Calculated properties

## HfSe [I41md]
DFT (r2SCAN) results
volume of the conventional unit cell (Z = 4): 154.8 Å³
volume per atom: 19.35 Å³

## HfOSe [P4/nmm]
DFT (PBEsol) results
cell volume V (6 atoms): 85.73 Å³

## ZrPt2Se4Te2 [P3m1]
rVV10 results
conventional cell volume: 223.5 Å³
number of formula units Z: 1

## In₃Ga₂N₃Sb₂ [Imm2]
DFT (PBEsol) results
conventional cell volume (20 atoms): 389.6 Å³

## BaCaN4 [C2]
DFT (PBEsol) results
cell volume: 180.3 Å³
number of formula units Z: 2

## Be2TiGeO6 [R3]
MACE-MPA-0 (machine-learned potential) results
unit cell volume (hexagonal axes): 290.7 Å³
number of formula units Z: 3
volume per atom: 9.691 Å³

## Li₂TlAsSeS₃ [Cm]
MS-PBEl results
cell volume V (16 atoms): 389.9 Å³
volume per atom: 24.37 Å³

## CuAuInAlTe4 [I-4]
PET-OMAD-S (machine-learned potential) results
unit cell volume (Z = 2): 475.2 Å³
volume per atom: 29.70 Å³

## AlGa₅N₆ [P31m]
PET-MAD-S 1.6 (machine-learned potential) results
volume of the conventional unit cell (Z = 1): 134.5 Å³

## KBaVP₂ [C2/m]
DFT (r2SCAN) results
cell volume V (Z = 4): 552.6 Å³
volume per atom: 27.63 Å³

## Pt₃AuZn₄ [P4/mmm]
DFT (PBEsol) results
volume of the conventional unit cell: 114.5 Å³
number of atoms in the cell: 8

## Li₃Nd₃Mo₂O₁₂ [Ia3̄d]
DFT (r2SCAN) results
unit cell volume: 1934 Å³
number of formula units Z: 8